Calculated properties

Formula	Symmetry	Case	Theory	Highest power factor normalised by the relaxation time at 300 K [×10¹⁰ W/(m K² s)]	Highest power factor normalised by the relaxation time at 600 K [×10¹⁰ W/(m K² s)]	Highest power factor normalised by the relaxation time at 900 K [×10¹⁰ W/(m K² s)]
In₈Ba₈O₁₉	Cm, No. 8	conduction electrons	HSE06 with spin–orbit coupling	3.1	8.2	13
Zn₂CdSe₃	Cc, No. 9	holes	r2SCAN with spin–orbit coupling	6.9	25	46